Calculated properties

CsLaNb₂O₇ (#123); r2SCAN+rVV10; maximum M2 (longitudinal acoustic mode) 7.00 10⁻¹⁵ s³/kg; maximum Brillouin figure of merit n⁷p²/(ρv) 86.8 10⁻⁹ m² s/kg; pressure dependence of the mean index of refraction d⟨n⟩/dP 6.45 10⁻³ per GPa; maximum stress-optic coefficient 3.83 per TPa